LDA gives Mg4GeSe5 in #87 a formation energy of -1.07 eV/atom. r²SCAN gives ordered Sc2CTe0.5S0.5 in #187 a formation energy of -1.28 eV/atom. r²SCAN gives Li3AuGa2 in I41/amd a formation energy of -0.49 eV/atom. r²SCAN gives Sr4Sn2RuO10 in P21/c a formation energy of -2.41 eV/atom.